First-principles data

## gallium nitride, pair made of an arsenic-for-nitrogen substitution and a boron-for-gallium substitution
HSE06 hybrid DFT results
remark: As_N–B_Ga(+4) may not be converged; shallow levels aren't counted
highest stable charge: 4 e

## YFeNiP₂ (No. 119)
r2SCAN meta-GGA results
permittivity at 633 nm (ε1): 1.3
permittivity at 633 nm (ε2): 15

## lithium tetrafluoroborate (No. 152), negative charge carriers (e⁻)
r2SCAN + spin-orbit coupling results
Seebeck coefficient at 900 K (doping 1e+18 per cm³): -592 μV/K
Seebeck coefficient at 900 K (doping 1e+19 per cm³): -395 μV/K
Seebeck coefficient at 900 K (doping 1e+20 per cm³): -205 μV/K
Seebeck coefficient at 900 K (doping 1e+21 per cm³): -62 μV/K

## ZrWNb₂ (No. 225), on the lattice of ZrWMo2
r2SCAN meta-GGA results
mean distance to the nearest neighbour: 2.796 Å
mean distance from the Nb site to its 8 nearest neighbours: 2.796 Å

## Ca₄Sn₅Ge₂ (No. 10)
r2SCAN meta-GGA results
unscreened plasma energy of free electrons: 3.84 eV
least unscreened plasma energy over polarisations: 3.65 eV
lowest plasmon: 13.02 eV
plasmonic quality −ε1/ε2 at 633 nm: 0.47
sunlight absorbed by an opaque piece: 40 %
daylight through a 10 nm film: 30 %

## TlF3 (Immm)
r2SCAN meta-GGA results
net moment: 0.0 μB/atom

## CuAgGa₂S₂Se₂ (No. 1), on the lattice of CuAgIn2S2Se2
MACE-MPA-0 (machine-learned potential) results
lowest optical phonon at the zone centre (negative if imaginary): 46.49 cm⁻¹

## Fe3CoPd2Ni6 (P4mm)
EAM (force field) results
volume: 12 Å³/atom

## Sn₃O₂(TeO₃) (No. 36)
r2SCAN+rVV10 results
computed least direct gap: 2.06 eV

## scheelite-type scandium vanadate (No. 88), oxygen self-interstitial
r2SCAN with HSE06 band edges results
transition level above valence band (+2/+1): 0.79 eV
transition level below conduction band (+2/+1): 3.19 eV
transition level above valence band (+1/0): 1.23 eV
transition level below conduction band (+1/0): 2.75 eV
transition level above valence band (0/-2): 2.56 eV
transition level below conduction band (0/-2): 1.42 eV

## ScWN₃ (No. 11), at 600 K
r2SCAN meta-GGA results
lattice thermal conductivity: 7.4 W/(m K)
isotopically pure lattice thermal conductivity: 7.4 W/(m K)
lattice thermal conductivity in 100 nm grains: 4.9 W/(m K)
lattice thermal diffusivity: 2.7 mm²/s
isochoric heat capacity: 2.69 MJ/(m³ K)
heat capacity weighted anharmonic linewidth percent of frequency: 3.1

## SrZnSi (P-6m2)
r2SCAN meta-GGA results
electrons per atom (filled shells, Zn 3d): 10
band centre from the Fermi level (filled shells, Zn 3d): -7.40 eV
electrons per atom (filled shells, Si 3p): 4.2
band centre from the Fermi level (filled shells, Si 3p): -1.95 eV

## Zr₄NiPdGe₂Si₂ (No. 8)
PET-OMat-S (machine-learned potential) results
lowest optical phonon at the zone centre (negative if imaginary): 99.22 cm⁻¹

## Gd(SO₄)(OH) (No. 14)
r2SCAN meta-GGA results
elastic constant (C46): 17.1 GPa

## HgZn3S2Se2 (Pm)
DFT-LDA results
computed band gap: 0.6 eV

## silver arsenate (No. 2), neutral arsenic self-interstitial, 32-atom cell, from the pure elements
DFT (PBEsol) results
defect formation energy: 1.5 eV